DFT results

formula & symmetry & method & result \\
\hline
Ta$_{4}$Hf$_{5}$ & P$\bar{3}$m1, No. 164 & HSE12s & unit cell volume (Z = 1) 185.9 Å³; volume per atom 20.66 Å³ \\
Sc$_{2}$TiSiO$_{7}$ & Cm, No. 8 & DFT-PBEsol & unit cell volume 269.1 Å³; number of atoms in the cell 22 \\
Y$_{2}$GeMoO$_{8}$ & I$\bar{4}$, No. 82 & MACE-MPA-0 (machine-learned potential) & unit-cell volume 297.5 Å³; number of atoms in the cell 24 \\
YIn$_{2}$Al$_{2}$N$_{5}$ & Cm, No. 8 & DFT-PBE & unit cell volume (Z = 2) 280.3 Å³ \\